DFT (r2SCAN) gives Ag5IrLa6 in Cmmm, #65 a stiffness matrix element C44 of 14.2 GPa, a stiffness matrix element C55 of 13.9 GPa and a stiffness matrix element C66 of 12.2 GPa.
DFT (r2SCAN) gives Ti2O9P2 in C2/m, #12 a stiffness matrix element C11 of 180 GPa, a stiffness matrix element C12 of 89.9 GPa, a stiffness matrix element C13 of 21.3 GPa, a stiffness matrix element C22 of 408 GPa, a stiffness matrix element C23 of 68.1 GPa and a stiffness matrix element C33 of 146 GPa.
r2SCAN+U predicts that SmFeGe2O7 in P21/c has a stiffness matrix element C44 of 61.1 GPa, a stiffness matrix element C55 of 55.7 GPa, a stiffness matrix element C66 of 54.6 GPa, a stiffness matrix element C15 of 11.5 GPa, a stiffness matrix element C25 of -1.0 GPa and a stiffness matrix element C35 of -33.2 GPa.
r2SCAN+rVV10 gives C8H13ClN4O3 in C2, #5 a stiffness matrix element C46 of -1.2 GPa.
DFT (r2SCAN) gives LaPtAl in Pnma a stiffness matrix element C44 of 47.1 GPa, a stiffness matrix element C55 of 27.3 GPa and a stiffness matrix element C66 of 29.3 GPa.
DFT (r2SCAN) gives RhNi3Ca2Ge4 in P-4m2, #115 a stiffness matrix element C11 of 174 GPa, a stiffness matrix element C12 of 64.3 GPa, a stiffness matrix element C13 of 93.8 GPa, a stiffness matrix element C33 of 173 GPa, a stiffness matrix element C44 of 64.2 GPa and a stiffness matrix element C66 of 52.4 GPa.
r2SCAN+U predicts that MnSrSbO6 in P312, #149 has a stiffness matrix element C11 of 187 GPa, a stiffness matrix element C12 of 132 GPa, a stiffness matrix element C13 of 60.4 GPa, a stiffness matrix element C33 of 111 GPa, a stiffness matrix element C44 of 40.9 GPa and a stiffness matrix element C15 of 16.9 GPa.
DFT (r2SCAN) gives Ni5ScP2 in Immm, #71 a stiffness matrix element C44 of 53.9 GPa, a stiffness matrix element C55 of 97.3 GPa and a stiffness matrix element C66 of 81.2 GPa.
DFT (r2SCAN) gives PdRhTa in Cmcm, #63 a stiffness matrix element C44 of 37.8 GPa, a stiffness matrix element C55 of 131 GPa and a stiffness matrix element C66 of 113 GPa.
DFT (r2SCAN) predicts that Ba3Nb2O18P4 in P-1, #2 has a stiffness matrix element C11 of 97.9 GPa, a stiffness matrix element C12 of 36.7 GPa, a stiffness matrix element C13 of 29.7 GPa, a stiffness matrix element C22 of 102 GPa, a stiffness matrix element C23 of 45.3 GPa and a stiffness matrix element C33 of 94.0 GPa.
DFT (r2SCAN) predicts that Zr3AuC2 in P63/mmc has a stiffness matrix element C11 of 298 GPa, a stiffness matrix element C12 of 94.3 GPa, a stiffness matrix element C13 of 116 GPa and a stiffness matrix element C33 of 255 GPa.
DFT (r2SCAN) gives V3W3Mo in P-1 a stiffness matrix element C44 of 116 GPa, a stiffness matrix element C55 of 89.7 GPa, a stiffness matrix element C66 of 84.4 GPa, a stiffness matrix element C14 of 2.1 GPa, a stiffness matrix element C15 of -36.2 GPa and a stiffness matrix element C16 of -6.1 GPa.
DFT (r2SCAN) gives ZnMg2Ca2 in Cmc21, #36 a stiffness matrix element C11 of 47.3 GPa, a stiffness matrix element C12 of 30.4 GPa, a stiffness matrix element C13 of 29.3 GPa, a stiffness matrix element C22 of 34.9 GPa, a stiffness matrix element C23 of 18.9 GPa and a stiffness matrix element C33 of 46.1 GPa.
r2SCAN+U predicts that NiSrF6 in R-3, #148 has a stiffness matrix element C15 of -17.2 GPa.
r2SCAN+rVV10 gives CaSr2Ba3S6 in C2/m, #12 a stiffness matrix element C44 of 40.2 GPa, a stiffness matrix element C55 of 40.3 GPa, a stiffness matrix element C66 of 30.3 GPa, a stiffness matrix element C15 of -11.9 GPa, a stiffness matrix element C25 of 11.9 GPa and a stiffness matrix element C35 of 0.0 GPa.
DFT (r2SCAN) gives CuSc2As in P21/m, #11 a stiffness matrix element C44 of 78.5 GPa, a stiffness matrix element C55 of 46.5 GPa, a stiffness matrix element C66 of 69.7 GPa, a stiffness matrix element C15 of -8.9 GPa, a stiffness matrix element C25 of -0.2 GPa and a stiffness matrix element C35 of -5.7 GPa.
DFT (r2SCAN) predicts that Y4Pd2Ga5 in P2/m has a stiffness matrix element C44 of 49.5 GPa, a stiffness matrix element C55 of 34.2 GPa, a stiffness matrix element C66 of 38.7 GPa, a stiffness matrix element C15 of 0.0 GPa, a stiffness matrix element C25 of -1.9 GPa and a stiffness matrix element C35 of 2.7 GPa.
DFT (r2SCAN) gives CuPdSc2 in P4/mmm, #123 a stiffness matrix element C11 of 152 GPa, a stiffness matrix element C12 of 86.0 GPa, a stiffness matrix element C13 of 85.0 GPa, a stiffness matrix element C33 of 151 GPa, a stiffness matrix element C44 of 45.5 GPa and a stiffness matrix element C66 of 48.0 GPa.
DFT (r2SCAN) predicts that Pt5Au3 in Cmmm has a stiffness matrix element C11 of 259 GPa, a stiffness matrix element C12 of 193 GPa, a stiffness matrix element C13 of 201 GPa, a stiffness matrix element C22 of 256 GPa, a stiffness matrix element C23 of 214 GPa and a stiffness matrix element C33 of 256 GPa.
DFT (r2SCAN) gives V5Mo2 in C2/m a stiffness matrix element C44 of 43.4 GPa, a stiffness matrix element C55 of 49.2 GPa, a stiffness matrix element C66 of 79.8 GPa, a stiffness matrix element C15 of -13.7 GPa, a stiffness matrix element C25 of -9.7 GPa and a stiffness matrix element C35 of 25.8 GPa.
DFT (r2SCAN) predicts that Pt3La2P in Fmmm, #69 has a stiffness matrix element C44 of 25.1 GPa, a stiffness matrix element C55 of 26.4 GPa and a stiffness matrix element C66 of 25.8 GPa.
r2SCAN+rVV10 gives C8H6Cl3NO in Pc, #7 a stiffness matrix element C11 of 18.9 GPa, a stiffness matrix element C12 of 6.6 GPa, a stiffness matrix element C13 of 6.7 GPa, a stiffness matrix element C22 of 33.1 GPa, a stiffness matrix element C23 of 14.1 GPa and a stiffness matrix element C33 of 31.9 GPa.
r2SCAN+U predicts that A-site-ordered perovskite Fe4Cu3YO12 has a stiffness matrix element C11 of 344 GPa, a stiffness matrix element C12 of 145 GPa and a stiffness matrix element C44 of 104 GPa.
DFT (r2SCAN) predicts that V2NbTi2B6 in Cmmm, #65 has a stiffness matrix element C11 of 614 GPa, a stiffness matrix element C12 of 76.8 GPa, a stiffness matrix element C13 of 135 GPa, a stiffness matrix element C22 of 569 GPa, a stiffness matrix element C23 of 135 GPa and a stiffness matrix element C33 of 481 GPa.
DFT (r2SCAN) gives GaPd2Gd in Pnma, #62 a stiffness matrix element C11 of 136 GPa, a stiffness matrix element C12 of 110 GPa, a stiffness matrix element C13 of 91.6 GPa, a stiffness matrix element C22 of 190 GPa, a stiffness matrix element C23 of 88.1 GPa and a stiffness matrix element C33 of 147 GPa.
r2SCAN+rVV10 gives C22H22O4 in P-1, #2 a stiffness matrix element C24 of -0.2 GPa, a stiffness matrix element C25 of 1.7 GPa, a stiffness matrix element C26 of -1.2 GPa, a stiffness matrix element C34 of 2.4 GPa, a stiffness matrix element C35 of -8.9 GPa and a stiffness matrix element C36 of 0.4 GPa.
DFT (r2SCAN) gives Zn2Si2AsP3 in C2 a stiffness matrix element C11 of 165 GPa, a stiffness matrix element C12 of 63.6 GPa, a stiffness matrix element C13 of 41.2 GPa, a stiffness matrix element C22 of 142 GPa, a stiffness matrix element C23 of 61.1 GPa and a stiffness matrix element C33 of 165 GPa.
DFT (r2SCAN) predicts that Cu3Pd2Ti2 in C2/m, #12 has a stiffness matrix element C46 of 7.9 GPa.
DFT (r2SCAN) gives MgBa2F6 in P-3m1, #164 a stiffness matrix element C11 of 133 GPa, a stiffness matrix element C12 of 47.0 GPa, a stiffness matrix element C13 of 56.9 GPa, a stiffness matrix element C33 of 126 GPa, a stiffness matrix element C44 of 39.7 GPa and a stiffness matrix element C14 of -7.0 GPa.
DFT (r2SCAN) gives TaNbNiP in P21/m a stiffness matrix element C11 of 408 GPa, a stiffness matrix element C12 of 163 GPa, a stiffness matrix element C13 of 155 GPa, a stiffness matrix element C22 of 398 GPa, a stiffness matrix element C23 of 173 GPa and a stiffness matrix element C33 of 350 GPa.
DFT (r2SCAN) gives NiTb3Si2 in Pnma, #62 a stiffness matrix element C44 of 65.6 GPa, a stiffness matrix element C55 of 49.4 GPa and a stiffness matrix element C66 of 60.4 GPa.
r2SCAN+rVV10 predicts that InY4Te3 in Cmmm, #65 has a stiffness matrix element C44 of 21.0 GPa, a stiffness matrix element C55 of 66.2 GPa and a stiffness matrix element C66 of 23.2 GPa.